With HSE06, we obtain for MgCN2 [R-3m, rhombohedral] a unit cell volume (hexagonal axes, 12 atoms) of 130.6 Å³.

With PBE, we obtain for TeO2 [P43212] a cell volume (Z = 4) of 188.9 Å³.

Calculations on Ga2AgMgBa [F222, orthorhombic] with PBEsol yield a volume of the unit cell of 1413 Å³ and a number of formula units Z of 12.

With r2SCAN, we obtain for V8InZn16Bi7O48 [P1, triclinic] a cell volume V (80 atoms) of 1030 Å³ and a volume per atom of 12.87 Å³.